DFT results

Crystal & Symmetry & Case & Functional & Median phonon MFP for thermal transport [nm] & Thermal-conductivity-weighted median phonon group velocity [km s⁻¹] & Median lifetime of the phonons responsible for heat conduction [ps] \\
\hline
LuY7O12 & I212121 & at 300 K & r2SCAN & 140 & 3.3 & 34 \\